Computed values

crystal  space group  functional  result
ZnMgSi2O6 orthopyroxene  -  r2SCAN meta-GGA  absolute value of the nuclear quadrupole coupling constant of zinc 27.1 MHz; highest zero-field quadrupole resonance frequency of the Zn nuclei 8.02 MHz
MnSc2Se4  Fd-3m  r2SCAN meta-GGA  absolute value of the nuclear quadrupole coupling constant of scandium 1.75 MHz; highest zero-field quadrupole resonance frequency of the Sc nuclei 0.374 MHz; V_zz(Se) 5.79 ×10²¹ V/m²; (V_xx − V_yy)/V_zz at the Se site 0.00